{"formula": "LiBa2UTe5", "sg": "Cmc21", "xc": "r2SCAN+rVV10 shifted to the HSE06 gap", "calculated absorption onset energy minus bandgap [eV]": 0.18, "energy at which direct absorption first reaches 10 per micrometre [eV]": 1.29, "α_direct at λ = 589 nm [per μm]": 19, "maximum theoretical PV efficiency for a 0.5-micrometer-thick absorber (direct absorption only) [%]": 11.0}
{"formula": "stannite Cu2GeSe4Zn", "sg": "#121", "case": "+1% (100) biaxial strain", "xc": "DFT (r2SCAN)", "strain-induced change in total energy [meV per atom]": 1.098, "mean in-plane stress σ∥ (positive = tensile) [GPa]": 0.799}
{"formula": "Bi2K3LaO6", "sg": "#164", "xc": "DFT (r2SCAN)", "calculated minimum direct band gap with spin-orbit coupling [eV]": 3.58}
{"formula": "Ag2FeSe4Sn", "sg": "#121", "xc": "DFT (r2SCAN)", "remark": "without scattering by spins", "lattice thermal conductivity κa at room temperature from r2SCAN BTE calculations [W m⁻¹ K⁻¹]": 1.19, "κL along b at room temperature (r2SCAN, phonon BTE) [W m⁻¹ K⁻¹]": 1.19, "c-axis phonon thermal conductivity κph at room temperature (Boltzmann transport equation, r²SCAN meta-GGA) [W m⁻¹ K⁻¹]": 0.96, "lattice contribution to the thermal conductivity at room temperature (directional average, single isotope per element, r2SCAN + BTE) [W m⁻¹ K⁻¹]": 1.11, "κL along the highest-κ direction at room temperature (r2SCAN, BTE) [W m⁻¹ K⁻¹]": 1.19}
{"formula": "Pd3Pt2Ta2", "sg": "#12", "xc": "DFT (r2SCAN)", "bare Drude plasma energy [eV]": 3.52, "lowest bare plasma energy over all polarisations [eV]": 2.61, "lowest bulk plasmon energy [eV]": 23.24, "solar absorptivity of the opaque material [%]": 47, "T_vis of a 10 nm film [%]": 18, "spectral extent of optical hyperbolicity [eV]": 0.00}
{"formula": "O-form O5P2", "case": "electrons", "xc": "HSE06 + SOC", "peak thermoelectric power factor per relaxation time at room temperature [×10¹⁰ W/(m K² s)]": 3.1, "peak thermoelectric power factor per relaxation time at 600 K [×10¹⁰ W/(m K² s)]": 8.6, "peak thermoelectric power factor per relaxation time at 900 K [×10¹⁰ W/(m K² s)]": 16}
{"formula": "amorphous Si38Zr2.9O14.2N45", "xc": "r2SCAN+rVV10", "remark": "a learned potential made the glass; this method failed its lab check; its conductivities tend to be low", "Allen-Feldman thermal conductivity at 100 K [W m⁻¹ K⁻¹]": 0.435, "Allen-Feldman thermal conductivity at 150 K [W m⁻¹ K⁻¹]": 0.697, "Allen-Feldman thermal conductivity at 200 K [W m⁻¹ K⁻¹]": 0.903, "Allen-Feldman thermal conductivity at 250 K [W m⁻¹ K⁻¹]": 1.06, "Allen-Feldman thermal conductivity at 400 K [W m⁻¹ K⁻¹]": 1.34, "Allen-Feldman thermal conductivity at 500 K [W m⁻¹ K⁻¹]": 1.44}
{"formula": "ilmenite-type MnO3Sn", "case": "at T = 600 K", "xc": "r2SCAN+U", "median free path ℓ of the phonons that carry heat [nm]": 26, "median heat-carrier speed [km/s]": 3.1, "median relaxation time of heat-carrying phonons [ps]": 6.4}